Computed values

PBEsol gives Nb₂O₈ScTb (C2) a formation energy from the elements of -3.17 eV per atom.
PBE predicts that NaUS2 (R-3m) has a magnetic moment of 0.00 Bohr magnetons per atom.